- rhombohedral CaLa4Y3S8 in No. 166: r2SCAN unit-cell volume (hexagonal axes) 1125 Å³, number of atoms in the cell 48
- triclinic Co8O3(PO4)4Cl in No. 1: r²SCAN+U unit-cell volume 381.4 Å³, number of formula units Z 1
- L12 LaPd3 in Pm-3m: BLYP unit-cell volume (4 atoms) 81.24 Å³
- orthorhombic ZrO2 in No. 29: r2SCAN unit-cell volume 136.8 Å³, number of atoms in the cell 12
- KBiSe2 in R-3m: r²SCAN-L unit-cell volume (hexagonal axes) 364.6 Å³, number of atoms in the cell 12
- monoclinic LaY3Rh4 in No. 8: N12 unit-cell volume 338.7 Å³, number of formula units Z 2
- orthorhombic Ba2In2O5 in No. 46: SevenNet-0+D3(BJ) (machine-learned potential) unit-cell volume (36 atoms) 625.6 Å³, volume per atom 17.38 Å³
- YTh6C in R3m: r2SCAN unit-cell volume (hexagonal axes) 709.2 Å³, number of formula units Z 3
- hexagonal Ti3C2Si in No. 194: LDA unit-cell volume 137.6 Å³, number of formula units Z 2, volume per atom 11.46 Å³
- rock-salt InN: r2SCAN unit-cell volume (8 atoms) 100.9 Å³
- tetragonal FeGa3 in No. 136: RPBE unit-cell volume 265.1 Å³, number of atoms in the cell 16
- monoclinic Rb3LiAg2Sb2 in No. 6: r2SCAN unit-cell volume 280.5 Å³, number of formula units Z 1
- Al5P2As3 in I-4m2: r²SCAN+D4 unit-cell volume 434.2 Å³, number of formula units Z 2, volume per atom 21.71 Å³
- tetragonal CaSO4 in No. 88: AM05 unit-cell volume (Z = 4) 274.9 Å³
- K2GeF6 in P63mc: r2SCAN unit-cell volume (Z = 2) 260.5 Å³, volume per atom 14.47 Å³
- TiTa2Mo6 in P-31m: SevenNet-0 (machine-learned potential) unit-cell volume 148.4 Å³, number of atoms in the cell 9, volume per atom 16.49 Å³